Computed values

| Crystal | Space group | Case | Method | Remark | Result |
|---|---|---|---|---|---|
| Ba3SrTi4O12 | I4mm | Ti vacancy | r²SCAN with HSE06 band edges | further charges may be stable; By its imaginary polar vibration the perfect crystal would distort at 0 K, and these numbers are for the undistorted form | ZPL energy for electron capture by the +1 charge state 2.29 eV; Franck-Condon shift d_FC for capture of an electron by a center of charge +1 1.15 eV; average phonon energy for electron capture in charge state +1 94 meV; lower limit of the Huang-Rhys parameter for electron capture at q = +1 12.2; classical energy barrier to non-radiative electron capture by the defect in charge state +1 0.29 eV; PL band maximum ħω_max for radiative capture of a CBM electron in charge state +1 1.15 eV |
| ordered Ga1.75Al0.25O3 | #2 | V_Al defect | r²SCAN with HSE06 band edges | - | ZPL energy for electron capture by the -2 charge state 1.76 eV; Franck-Condon shift d_FC for capture of an electron by a center of charge -2 1.07 eV; average phonon energy for electron capture in charge state -2 59 meV; lower limit of the Huang-Rhys parameter for electron capture at q = -2 18.3; classical energy barrier to non-radiative electron capture by the defect in charge state -2 0.11 eV; PL band maximum ħω_max for radiative capture of a CBM electron in charge state -2 0.69 eV |
| BaPtCl6 | C2/c | Na on Ba's site | r²SCAN+rVV10 with HSE06 band edges | further charges may be stable | ZPL energy for electron capture by the 0 charge state 2.04 eV; Franck-Condon shift d_FC for capture of an electron by a center of charge 0 0.74 eV; average phonon energy for electron capture in charge state 0 15 meV; lower limit of the Huang-Rhys parameter for electron capture at q = 0 48.9; classical energy barrier to non-radiative electron capture by the defect in charge state 0 0.57 eV; PL band maximum ħω_max for radiative capture of a CBM electron in charge state 0 1.30 eV |
| ordered AgAlTe1.5S0.5 | #5 | S_Al defect | r²SCAN+rVV10 with HSE06 band edges | further charges may be stable | zero-phonon line energy E_ZPL for capture of a hole by the defect with charge -2 1.49 eV; lattice relaxation energy for hole capture by the -2 charge state 0.28 eV; mean phonon energy E_ph for capture of a hole by the -2 charge state 14 meV; classical hole capture barrier from the configuration coordinate diagram (initial charge -2) 1.28 eV; E_em (radiative h⁺ capture, initial charge -2) 1.21 eV; photoluminescence linewidth at 300 K for recombination of a valence-band hole with the defect in charge state -2 0.29 eV |
| BaSi4O9 | P-6c2 | Ba vacancy | r²SCAN with HSE06 band edges | further charges may be stable | ZPL energy for electron capture by the -1 charge state 4.27 eV; Franck-Condon shift d_FC for capture of an electron by a center of charge -1 1.47 eV; average phonon energy for electron capture in charge state -1 90 meV; lower limit of the Huang-Rhys parameter for electron capture at q = -1 16.2; classical energy barrier to non-radiative electron capture by the defect in charge state -1 1.33 eV; PL band maximum ħω_max for radiative capture of a CBM electron in charge state -1 2.80 eV |
| ordered In0.5Al0.5As | #160 | V_Al defect | r²SCAN+rVV10 with HSE06 band edges | further charges may be stable | zero-phonon line energy E_ZPL for capture of a hole by the defect with charge -1 0.75 eV; lattice relaxation energy for hole capture by the -1 charge state 0.18 eV; mean phonon energy E_ph for capture of a hole by the -1 charge state 18 meV; lower limit on the Huang–Rhys factor for hole capture by a center of charge -1 10.0; classical hole capture barrier from the configuration coordinate diagram (initial charge -1) 0.47 eV; E_em (radiative h⁺ capture, initial charge -1) 0.57 eV |
| InAl2As3 | #9 | V_In defect | r²SCAN+rVV10 with HSE06 band edges | further charges may be stable | zero-phonon line energy E_ZPL for capture of a hole by the defect with charge 0 1.21 eV; lattice relaxation energy for hole capture by the 0 charge state 0.29 eV; mean phonon energy E_ph for capture of a hole by the 0 charge state 22 meV; lower limit on the Huang–Rhys factor for hole capture by a center of charge 0 13.2; classical hole capture barrier from the configuration coordinate diagram (initial charge 0) 0.74 eV; E_em (radiative h⁺ capture, initial charge 0) 0.92 eV |
| Na3SbO3 | #217 | C_O defect | r²SCAN with HSE06 band edges | - | zero-phonon line energy E_ZPL for capture of a hole by the defect with charge 0 2.09 eV; lattice relaxation energy for hole capture by the 0 charge state 0.51 eV; mean phonon energy E_ph for capture of a hole by the 0 charge state 51 meV; lower limit on the Huang–Rhys factor for hole capture by a center of charge 0 9.9; classical hole capture barrier from the configuration coordinate diagram (initial charge 0) 1.22 eV; E_em (radiative h⁺ capture, initial charge 0) 1.58 eV |
| Ba3HfF10 | Cmcm | S on F's site, site 8g at 0.16 0.6 0.25 | r²SCAN with HSE06 band edges | further charges may be stable | ZPL energy for electron capture by the 0 charge state 4.52 eV; Franck-Condon shift d_FC for capture of an electron by a center of charge 0 1.37 eV; average phonon energy for electron capture in charge state 0 40 meV; lower limit of the Huang-Rhys parameter for electron capture at q = 0 34.4; PL band maximum ħω_max for radiative capture of a CBM electron in charge state 0 3.15 eV |
| La3CuGeSe7 | #173 | Sb_Ge defect | r²SCAN+rVV10 with HSE06 band edges | - | zero-phonon line energy E_ZPL for capture of a hole by the defect with charge 0 1.11 eV; lattice relaxation energy for hole capture by the 0 charge state 0.29 eV; mean phonon energy E_ph for capture of a hole by the 0 charge state 19 meV; lower limit on the Huang–Rhys factor for hole capture by a center of charge 0 15.2; classical hole capture barrier from the configuration coordinate diagram (initial charge 0) 0.57 eV; E_em (radiative h⁺ capture, initial charge 0) 0.82 eV |
| CdZnSe2 | P3m1 | Se on Zn's site | r²SCAN+rVV10 with HSE06 band edges | further charges may be stable | zero-phonon line energy E_ZPL for capture of a hole by the defect with charge -2 1.35 eV; lattice relaxation energy for hole capture by the -2 charge state 0.53 eV; E_em (radiative h⁺ capture, initial charge -2) 0.82 eV; photoluminescence linewidth at 300 K for recombination of a valence-band hole with the defect in charge state -2 0.39 eV |
| α-Bi2O2(SeO3) | - | Sn_Bi defect, crystallographic site 4c, frac. coords. [0.38, 0.25, 0.47] | r²SCAN+rVV10 with HSE06 band edges | - | ZPL energy for electron capture by the 0 charge state 2.34 eV; Franck-Condon shift d_FC for capture of an electron by a center of charge 0 1.22 eV; average phonon energy for electron capture in charge state 0 46 meV; lower limit of the Huang-Rhys parameter for electron capture at q = 0 26.6; classical energy barrier to non-radiative electron capture by the defect in charge state 0 0.26 eV; PL band maximum ħω_max for radiative capture of a CBM electron in charge state 0 1.12 eV |